According to r²SCAN, Sn<sub>2</sub>FeNb (I4mm, no. 107) has an occupation n_5p per Sn atom of 2.7 and a centroid of the occupied Sn 5p PDOS (E<sub>F</sub> = 0) of -3.74 eV. At the r²SCAN level, Cu<sub>3</sub>Sr<sub>2</sub>Si<sub>2</sub> (C2/m, no. 12) shows a nearest-neighbour Cu–Si distance of 2.42 Å and a nearest-neighbour Sr–Cu distance of 3.18 Å. According to r2SCAN+rVV10, C18H13ClN2O (P-1) has a distance to the convex hull of 257 meV/atom, a cohesive energy per atom of 5.26 eV atom⁻¹ and a D<sub>calc</sub> of 1.49 g/cm^3. At the r²SCAN level, the (100) surface of Ca4Ni4Ge3 (Cmcm) (ending in Ca4Ni4Ge3 over Ca4Ni4Ge3) shows a tensile surface stress τ averaged over in-plane directions of 1.1 N/m. According to r²SCAN, SnAu<sub>5</sub>Ag<sub>6</sub> (Immm, no. 71) has a N(E<sub>F</sub>) including spin-orbit coupling of 0.27 per eV per atom. At the HSE level, Ir<sub>2</sub>Sc<sub>2</sub>O<sub>7</sub> (Fd-3m, no. 227) shows a calculated E<sub>g</sub> of 0.55 eV. According to r²SCAN, Sn<sub>2</sub>Mg<sub>3</sub>Sr (C2/m, no. 12) has a Sr-site V<sub>zz</sub> of 3.03 ×10²¹ V/m², a (V<sub>xx</sub> − V<sub>yy</sub>)/V<sub>zz</sub> at the Sr site of 0.19, a magnitude of C<sub>Q</sub>(Sr) of 22.3 MHz and a highest-frequency Sr NQR line of 3.71 MHz. At the r²SCAN level, ScZr2TiN4 (P2/m) shows a real part of the relative permittivity at 633 nm of -7.6 and an ε″(633 nm) of 2.2. According to HSEsol, ZrO<sub>2</sub> (P3<sub>1</sub>21, no. 152) (on the lattice of TiO2) has a calculated E<sub>g</sub> of 6.22 eV. In experiments on unstrained ZrO2 (phase not stated), the band gap is 5.8 eV. At the r2SCAN+U level, PuSb<sub>4</sub>O<sub>12</sub> (Im-3, no. 204) shows a Pu-site V<sub>zz</sub> of 0.00 ×10²¹ V/m², a Sb-site V<sub>zz</sub> of -5.46 ×10²¹ V/m², a (V<sub>xx</sub> − V<sub>yy</sub>)/V<sub>zz</sub> at the Sb site of 0.00, a magnitude of C<sub>Q</sub>(Sb) of 71.7 MHz, a highest-frequency Sb NQR line of 21.5 MHz and an O-site V<sub>zz</sub> of 11.8 ×10²¹ V/m². According to r²SCAN, Ni<sub>6</sub>Pr<sub>3</sub>Si<sub>2</sub> (Im-3m, no. 229) (remark: metallic, and in good metals electrons carry most of the heat) has a ratio of bulk modulus to shear modulus of 1.94, a longitudinal elastic wave velocity (v<sub>l</sub>) of 4.92 km s⁻¹, a transverse sound velocity of 2.72 km s⁻¹, a mean sound velocity v<sub>m</sub> of 3.03 km s⁻¹, a Debye temperature θ<sub>D</sub> of 356 K and a minimum lattice thermal conductivity of 0.90 W m⁻¹ K⁻¹. According to PET-OMat-S (machine-learned potential), C40 TiSi<sub>2</sub> (+1.5% uniaxial strain along [1-100], other dimensions held) has a strain energy of 2.539 meV/atom and a σ (uniaxial, tension positive) of 3.762 GPa. According to r²SCAN, WZrMgO<sub>6</sub> (P4<sub>2</sub>nm, no. 102) has a Fröhlich α (electrons) of 4.99, a polaronic binding energy of a conduction electron of 407 meV, a Fröhlich α (holes) of 3.61, a polaron binding energy E<sub>p</sub> (holes) of 292 meV, a hole effective mass including the polaron correction of 4.7 m_e and an averaged LO-phonon energy E<sub>LO</sub> of 77 meV. At the r2SCAN+rVV10 level, C22H28Cd2Cl2N4O6 (P-1) shows an occupation n_2p per C atom of 2.7, a barycentre of the filled part of the C 2p band referenced to the valence band edge E<sub>v</sub> of -4.79 eV, an occupation n_2p per O atom of 4.8, a barycentre of the filled part of the O 2p band referenced to the valence band edge E<sub>v</sub> of -3.49 eV, an occupation n_3p per Cl atom of 5.7 and a barycentre of the filled part of the Cl 3p band referenced to the valence band edge E<sub>v</sub> of -1.56 eV. At the r²SCAN level, W<sub>2</sub>LaTlO<sub>8</sub> (C2/m, no. 12) shows a distance to the convex hull of 0.0 meV/atom, a cohesive energy per atom of 6.31 eV atom⁻¹, a D<sub>calc</sub> of 7.91 g/cm^3 and a heat of formation with spin-orbit effects included of -2.564 eV atom⁻¹. At the vdW-DF-C09 level, AuPtLa<sub>2</sub> (Amm2, no. 38) (remark: doubtful: it includes the strain energy of another functional's geometry) shows a formation energy of -0.94 eV atom⁻¹.